Computed values

r²SCAN run on Zr3O [P6322] finished: per-axis rms displacement of Zr atoms from equilibrium at 298 K = 0.068 angstrom, per-axis rms displacement of O atoms from equilibrium at 298 K = 0.072 angstrom
r²SCAN run on Li4GeO4 [Cmcm] finished: per-axis rms displacement of Li atoms from equilibrium at 298 K = 0.101 angstrom, per-axis rms displacement of Ge atoms from equilibrium at 298 K = 0.064 angstrom, per-axis rms displacement of O atoms from equilibrium at 298 K = 0.082 angstrom
r2SCAN+rVV10 run on rhombohedral Mn3PSe8 [R-3m, No. 166] finished: per-axis rms displacement of Mn atoms from equilibrium at 298 K = 0.096 angstrom, per-axis rms displacement of P atoms from equilibrium at 298 K = 0.099 angstrom, per-axis rms displacement of Se atoms from equilibrium at 298 K = 0.101 angstrom
r²SCAN run on rhombohedral ZrHf2C2 [R-3m, No. 166] finished: per-axis rms displacement of Hf atoms from equilibrium at 298 K = 0.059 angstrom, per-axis rms displacement of Zr atoms from equilibrium at 298 K = 0.056 angstrom, per-axis rms displacement of C atoms from equilibrium at 298 K = 0.067 angstrom
r²SCAN run on orthorhombic PdCa2O4 [Pbam, No. 55] finished: per-axis rms displacement of Ca atoms from equilibrium at 298 K = 0.076 angstrom, per-axis rms displacement of Pd atoms from equilibrium at 298 K = 0.055 angstrom, per-axis rms displacement of O atoms from equilibrium at 298 K = 0.075 angstrom
r2SCAN+rVV10 run on rhombohedral Ga2MgTe4 [R-3m, No. 166] finished: per-axis rms displacement of Mg atoms from equilibrium at 298 K = 0.162 angstrom, per-axis rms displacement of Ga atoms from equilibrium at 298 K = 0.127 angstrom, per-axis rms displacement of Te atoms from equilibrium at 298 K = 0.131 angstrom
r2SCAN+rVV10 run on MgSn3Se4 [R-3m] finished: per-axis rms displacement of Mg atoms from equilibrium at 298 K = 0.122 angstrom, per-axis rms displacement of Sn atoms from equilibrium at 298 K = 0.124 angstrom, per-axis rms displacement of Se atoms from equilibrium at 298 K = 0.106 angstrom
r²SCAN run on tetragonal AlZnBS4 [I-4, No. 82] finished: per-axis rms displacement of Zn atoms from equilibrium at 298 K = 0.097 angstrom, per-axis rms displacement of Al atoms from equilibrium at 298 K = 0.084 angstrom, per-axis rms displacement of B atoms from equilibrium at 298 K = 0.086 angstrom, per-axis rms displacement of S atoms from equilibrium at 298 K = 0.087 angstrom